hexagonal Sc$_3$Zr$_3$RuTe$_2$ (P$\bar{6}$2m) / DFT (r2SCAN) / R(450 nm): 44 % / R(550 nm): 48 % / R(633 nm): 52 % / R(650 nm): 53 %
tetragonal Sr$_5$Zn$_4$In (P4/mmm) / DFT (r2SCAN) / R(450 nm): 62 % / R(550 nm): 63 % / R(633 nm): 61 % / R(650 nm): 61 %
monoclinic La$_3$Ni$_4$In$_7$ (C2/m) / DFT (r2SCAN) / R(450 nm): 51 % / R(550 nm): 53 % / R(633 nm): 58 % / R(650 nm): 59 %
tetragonal BaNiPdSb$_2$ (I$\bar{4}$m2) / DFT (r2SCAN) / R(450 nm): 37 % / R(550 nm): 41 % / R(633 nm): 50 % / R(650 nm): 52 %
tetragonal RuZn$_3$ (I4/mmm) / DFT (r2SCAN) / R(450 nm): 49 % / R(550 nm): 46 % / R(633 nm): 46 % / R(650 nm): 47 %
C15 NbCr$_2$ / DFT (r2SCAN) / R(450 nm): 64 % / R(550 nm): 66 % / R(633 nm): 65 % / R(650 nm): 65 %
ZnGa12Al7 (R-3) / DFT (r2SCAN) / R(450 nm): 90 % / R(550 nm): 90 % / R(633 nm): 90 % / R(650 nm): 90 %
orthorhombic Sr$_2$MgAg$_3$ (Fmmm) / DFT (r2SCAN) / R(450 nm): 69 % / R(550 nm): 74 % / R(633 nm): 70 % / R(650 nm): 69 %
cubic CaCu$_3$Ru$_4$O$_{12}$ (calcium copper ruthenate) (Im$\bar{3}$) / DFT (r2SCAN) / reflectance at the dip: 23 %
Ba4SrPa3O12 (Im-3m) / DFT (r2SCAN) / R(450 nm): 12 % / R(550 nm): 12 % / R(633 nm): 12 % / R(650 nm): 12 %
trigonal Zr$_9$O$_2$N$_4$ (P$\bar{3}$c1) / DFT (r2SCAN) / R(450 nm): 41 % / R(550 nm): 43 % / R(633 nm): 49 % / R(650 nm): 50 %
tetragonal Ca$_2$Pt$_4$SnSi$_3$ (P$\bar{4}$m2) / DFT (r2SCAN) / R(450 nm): 48 % / R(550 nm): 61 % / R(633 nm): 65 % / R(650 nm): 64 %